Calculated properties

Within r²SCAN, hexagonal LiCdBO3 is found to have a volume of the unit cell of 194.8 Å³ and a number of formula units Z of 3. Cs12SrHg11Sb12Se36 [Cm] was studied in HSE, where its cell volume equals 5063 Å³ and its number of atoms in the cell equals 144. CaHfN2 [I41/amd] was studied in GGA-PBEsol, where its volume of the unit cell equals 202.8 Å³ and its number of formula units Z equals 4. Within GGA-PBEsol, CdZn3Se4 [P-43m] is found to have a unit-cell volume of 190.1 Å³, a number of formula units Z of 1 and a volume per atom of 23.77 Å³.